r2SCAN+rVV10 gives rubidium tetrachlorocuprate (Rb$_2$CuCl$_4$) (space group #64) (at 300 K) a third-order force as a percentage of the second-order force for classical thermal displacements of 24, a four-phonon scattering as a percentage of all scattering of heat-carrying phonons of 16 and a percentage of κ$_{lat}$ carried by phonon coherences of 19.

r2SCAN+U gives CrVF$_6$ (space group #148) (at 600 K) a third-order force as a percentage of the second-order force for classical thermal displacements of 25, a four-phonon scattering as a percentage of all scattering of heat-carrying phonons of 14 and a percentage of κ$_{lat}$ carried by phonon coherences of 11.

r2SCAN+rVV10 predicts that AuInSe$_2$ (space group #84) (at 300 K) has a third-order force as a percentage of the second-order force for classical thermal displacements of 22, a four-phonon scattering as a percentage of all scattering of heat-carrying phonons of 16 and a percentage of κ$_{lat}$ carried by phonon coherences of 9.

r2SCAN+U gives Ni2VO3(PO4) (space group Cm) (at 600 K) a third-order force as a percentage of the second-order force for classical thermal displacements of 19, a four-phonon scattering as a percentage of all scattering of heat-carrying phonons of 19 and a percentage of κ$_{lat}$ carried by phonon coherences of 30.

r2SCAN+rVV10 predicts that CsCeCuS$_3$ (space group #63) (at 600 K) has a third-order force as a percentage of the second-order force for classical thermal displacements of 29, a four-phonon scattering as a percentage of all scattering of heat-carrying phonons of 20 and a percentage of κ$_{lat}$ carried by phonon coherences of 13.

r2SCAN predicts that Sr3InRhO6 (space group R-3c) (at 300 K) has a third-order force as a percentage of the second-order force for classical thermal displacements of 15, a four-phonon scattering as a percentage of all scattering of heat-carrying phonons of 4 and a percentage of κ$_{lat}$ carried by phonon coherences of 8.

r2SCAN gives strontium metaphosphate (SrP$_2$O$_6$) (space group #14) (at 300 K) a third-order force as a percentage of the second-order force for classical thermal displacements of 13, a four-phonon scattering as a percentage of all scattering of heat-carrying phonons of 16 and a percentage of κ$_{lat}$ carried by phonon coherences of 16.

r2SCAN predicts that delafossite AgScO2 (space group R-3m) (at 300 K) has a third-order force as a percentage of the second-order force for classical thermal displacements of 18, a four-phonon scattering as a percentage of all scattering of heat-carrying phonons of 16 and a percentage of κ$_{lat}$ carried by phonon coherences of 1.

r2SCAN+rVV10 gives Ga$_2$AlSb$_3$ (space group #119) (at 300 K) a third-order force as a percentage of the second-order force for classical thermal displacements of 17, a four-phonon scattering as a percentage of all scattering of heat-carrying phonons of 23 and a percentage of κ$_{lat}$ carried by phonon coherences of 0.00.

r2SCAN+rVV10 predicts that Sb$_2$OSe$_2$ (space group #12) (at 300 K) has a third-order force as a percentage of the second-order force for classical thermal displacements of 17, a four-phonon scattering as a percentage of all scattering of heat-carrying phonons of 12 and a percentage of κ$_{lat}$ carried by phonon coherences of 10.

r2SCAN gives La$_2$Zn$_2$SbAsO$_2$ (space group #99) (at 600 K) a third-order force as a percentage of the second-order force for classical thermal displacements of 26, a four-phonon scattering as a percentage of all scattering of heat-carrying phonons of 14 and a percentage of κ$_{lat}$ carried by phonon coherences of 9.

r2SCAN+U predicts that clinopyroxene cobalt metagermanate (at 600 K) has a third-order force as a percentage of the second-order force for classical thermal displacements of 21, a four-phonon scattering as a percentage of all scattering of heat-carrying phonons of 9 and a percentage of κ$_{lat}$ carried by phonon coherences of 14.

r2SCAN predicts that aluminum oxide hydroxide (AlO(OH)) (space group #31) (at 300 K) has a third-order force as a percentage of the second-order force for classical thermal displacements of 13, a four-phonon scattering as a percentage of all scattering of heat-carrying phonons of 5 and a percentage of κ$_{lat}$ carried by phonon coherences of 1.

r2SCAN gives ditellurium pentoxide (Te$_2$O$_5$) (space group #4) (at 600 K) a third-order force as a percentage of the second-order force for classical thermal displacements of 19, a four-phonon scattering as a percentage of all scattering of heat-carrying phonons of 16 and a percentage of κ$_{lat}$ carried by phonon coherences of 12.

r2SCAN gives YScW$_2$N$_6$ (space group #15) (at 300 K) a third-order force as a percentage of the second-order force for classical thermal displacements of 13, a four-phonon scattering as a percentage of all scattering of heat-carrying phonons of 4 and a percentage of κ$_{lat}$ carried by phonon coherences of 4.

r2SCAN gives CaMg3O4 (space group Cmmm) (at 300 K) a third-order force as a percentage of the second-order force for classical thermal displacements of 13, a four-phonon scattering as a percentage of all scattering of heat-carrying phonons of 13 and a percentage of κ$_{lat}$ carried by phonon coherences of 4.

r2SCAN gives GeSi$_2$O$_6$ (space group #15) (at 600 K) a third-order force as a percentage of the second-order force for classical thermal displacements of 19.

r2SCAN+U predicts that CaFeTi(PO$_4$)$_3$ (space group #161) (at 300 K) has a third-order force as a percentage of the second-order force for classical thermal displacements of 13.

r2SCAN gives Y$_2$ZrO$_5$ (space group #62) (at 300 K) a third-order force as a percentage of the second-order force for classical thermal displacements of 11, a four-phonon scattering as a percentage of all scattering of heat-carrying phonons of 4 and a percentage of κ$_{lat}$ carried by phonon coherences of 10.

r2SCAN gives Mn$_3$Ni$_2$ (space group #123) (at 300 K) a third-order force as a percentage of the second-order force for classical thermal displacements of 15, a four-phonon scattering as a percentage of all scattering of heat-carrying phonons of 8 and a percentage of κ$_{lat}$ carried by phonon coherences of 3.

r2SCAN gives ZrAl3-type MnPd$_3$ (at 300 K) a third-order force as a percentage of the second-order force for classical thermal displacements of 18, a four-phonon scattering as a percentage of all scattering of heat-carrying phonons of 8 and a percentage of κ$_{lat}$ carried by phonon coherences of 8.

r2SCAN+U gives Co$_2$TeO$_3$ (space group #15) (at 600 K) a third-order force as a percentage of the second-order force for classical thermal displacements of 26, a four-phonon scattering as a percentage of all scattering of heat-carrying phonons of 16 and a percentage of κ$_{lat}$ carried by phonon coherences of 16.

r2SCAN gives indium(III) phosphate (InPO$_4$) (space group #141) (at 300 K) a third-order force as a percentage of the second-order force for classical thermal displacements of 12, a four-phonon scattering as a percentage of all scattering of heat-carrying phonons of 7 and a percentage of κ$_{lat}$ carried by phonon coherences of 6.

r2SCAN gives Mo (space group Im-3m) (at 600 K) a third-order force as a percentage of the second-order force for classical thermal displacements of 13, a four-phonon scattering as a percentage of all scattering of heat-carrying phonons of 16 and a percentage of κ$_{lat}$ carried by phonon coherences of 0.00.

r2SCAN predicts that AgZn2GaO4 (space group I-42m) (at 300 K) has a third-order force as a percentage of the second-order force for classical thermal displacements of 21, a four-phonon scattering as a percentage of all scattering of heat-carrying phonons of 23 and a percentage of κ$_{lat}$ carried by phonon coherences of 6.

r2SCAN gives monoclinic copper germanium sulfide (at 300 K) a third-order force as a percentage of the second-order force for classical thermal displacements of 23 and a four-phonon scattering as a percentage of all scattering of heat-carrying phonons of 13.

r2SCAN+U gives Fe$_6$O$_7$F$_5$ (space group #5) (at 300 K) a third-order force as a percentage of the second-order force for classical thermal displacements of 16, a four-phonon scattering as a percentage of all scattering of heat-carrying phonons of 8 and a percentage of κ$_{lat}$ carried by phonon coherences of 11.

r2SCAN gives sulvanite Cu3NbSe4 (space group P-43m) (at 600 K) a third-order force as a percentage of the second-order force for classical thermal displacements of 26, a four-phonon scattering as a percentage of all scattering of heat-carrying phonons of 19 and a percentage of κ$_{lat}$ carried by phonon coherences of 4.

r2SCAN+U predicts that MoSiP3O11 (space group R-3c) (at 600 K) has a third-order force as a percentage of the second-order force for classical thermal displacements of 19, a four-phonon scattering as a percentage of all scattering of heat-carrying phonons of 29 and a percentage of κ$_{lat}$ carried by phonon coherences of 35.

r2SCAN+rVV10 predicts that diindium triselenide (In$_2$Se$_3$) (space group #167) (at 600 K) has a third-order force as a percentage of the second-order force for classical thermal displacements of 28, a four-phonon scattering as a percentage of all scattering of heat-carrying phonons of 14 and a percentage of κ$_{lat}$ carried by phonon coherences of 24.

r2SCAN gives ordered In$_{0.75}$Al$_{0.25}$N (space group #8) (at 300 K) a third-order force as a percentage of the second-order force for classical thermal displacements of 16, a four-phonon scattering as a percentage of all scattering of heat-carrying phonons of 6 and a percentage of κ$_{lat}$ carried by phonon coherences of 0.00.

r2SCAN+rVV10 predicts that Sr$_2$Ca$_2$BiSbO (space group #107) (at 600 K) has a third-order force as a percentage of the second-order force for classical thermal displacements of 22, a four-phonon scattering as a percentage of all scattering of heat-carrying phonons of 19 and a percentage of κ$_{lat}$ carried by phonon coherences of 10.